We ran r2SCAN+U+rVV10 on NaW6CCl18 in P1 and found that its magnetization M is 0.12 μB per atom.
When monoclinic BeGeSi₂₉N₄₀ in Pm is calculated with DFT (r2SCAN), the G is 134 GPa and the elastic modulus (E) is 340 GPa.
We ran DFT (r2SCAN) on tetragonal Pt₁₅Mn₄Ti in P4/mmm and found that its mean atomic volume is 15.0 Å3/atom.
When rhombohedral SnIn₃Na₃S₈ in R3̄m is calculated with DFT (r2SCAN), the energy above hull (E_hull) is 0.0 meV per atom, the E_coh is 3.48 eV atom⁻¹, the theoretical density is 3.92 g/cm^3 and the formation energy E_f calculated with spin–orbit coupling (SOC) is -0.991 eV atom⁻¹.
We ran MACE-MPA-0 (machine-learned potential) on the (11-20) surface of Ba2NiCu in R3m (4.3 Å film) and found that its E_surf is 0.40 J/m^2.
We ran DFT (r2SCAN) on tetragonal PdNi₂V in I4/mmm and found that its antiferromagnetic ordering temperature is 117 K, its magnetic ordering temperature in the mean-field approximation is 160 K, its magnon band width is 240 meV and its maximum magnon propagation speed is 68 km/s.
We ran DFT (r2SCAN) on orthorhombic Ag₃Mg₂Ba in Cmcm and found that its imaginary part of the interband dielectric function at 0.5 eV is 88, its imaginary part of the interband dielectric function at 0.75 eV is 66, its imaginary part of the interband dielectric function at 1 eV is 40, its imaginary part of the interband dielectric function at 1.25 eV is 34, its imaginary part of the interband dielectric function at 1.5 eV is 21 and its imaginary part of the interband dielectric function at 2 eV is 10.
We ran r2SCAN + spin-orbit coupling on CB electrons in β-V₂O₅ and found that its maximum S²σ/τ at 300 K is 9.5 ×10¹⁰ W/(m K² s), its maximum S²σ/τ at 600 K is 23 ×10¹⁰ W/(m K² s) and its maximum S²σ/τ at 900 K is 34 ×10¹⁰ W/(m K² s).
When glassy Ta₀.₉₄Ga₀.₀₆O₂.₄₄ is calculated with r2SCAN with HSE06's shift (remark: a learned potential made the glass), the computed Tauc optical gap is 4.605 eV and the RI at 633 nm is 2.064.
When monoclinic Cu₃B₂P₃O₁₅H₃ in Cc is calculated with r2SCAN+U, the mean atomic volume is 9.6 Å3/atom.
When monoclinic Rh₃SrSb₂ in C2/m is calculated with DFT-PBEsol, the G is 53 GPa and the elastic modulus (E) is 140 GPa.
We ran r2SCAN+rVV10 shifted to the HSE06 gap on rhombohedral ordered RbMg₀.₅Zn₀.₅Cl₃ in R3̄m and found that its photon energy at which the direct absorption coefficient reaches 1 μm⁻¹ is 5.47 eV, its computed blueshift of the absorption onset from the bandgap is 0.41 eV, its photon energy at which the direct absorption coefficient reaches 10 μm⁻¹ is 6.71 eV, its direct absorption coefficient at 589 nm is 0.00 per μm and its maximum theoretical PV efficiency for a 0.5-micrometer-thick absorber (direct absorption only) is 0.0 %.
When monoclinic VNaF₄ in P2₁/c is calculated with r2SCAN+U, the K0 is 48 GPa.
When electrons in BaBiO2(NO3) in Cm is calculated with HSE06 + spin-orbit coupling, the thermoelectric power at 900 K and a carrier density of 1e+18 cm⁻³ is -736 μV/K, the thermoelectric power at 900 K and a carrier density of 1e+19 cm⁻³ is -537 μV/K, the thermoelectric power at 900 K and a carrier density of 1e+20 cm⁻³ is -339 μV/K and the thermoelectric power at 900 K and a carrier density of 1e+21 cm⁻³ is -140 μV/K.
When Sr vacancy in SrBe3O4 in P-62c is calculated with r2SCAN with HSE06 band edges (remark: further charges may be stable), the 0–0 transition energy for electron capture starting from charge state -1 is 3.64 eV, the relaxation energy for electron capture in charge state -1 is 1.31 eV, the mean phonon energy Eph for capture of an electron by the -1 charge state is 81 meV, the Huang–Rhys factor S (lower bound, electron capture, q = -1) is 16.2, the classical ΔEb for nonradiative electron capture at charge -1 is 1.03 eV and the PL band maximum ħω_max for radiative capture of a CBM electron in charge state -1 is 2.33 eV.
We ran DFT (r2SCAN) on orthorhombic ZrZnSr₂S₅ in Cmc2₁ and found that its root mean square displacement (RMSD) of Zr along the crystallographic a axis at 298 K is 0.093 Å, its rms displacement of Zr along the b axis at 298 K is 0.091 Å, its r.m.s. amplitude of thermal vibration of Zr along the c-axis at T = 298 K is 0.102 Å, its root mean square displacement (RMSD) of S along the crystallographic a axis at 298 K is 0.089 Å, its rms displacement of S along the b axis at 298 K is 0.096 Å and its r.m.s. amplitude of thermal vibration of S along the c-axis at T = 298 K is 0.099 Å.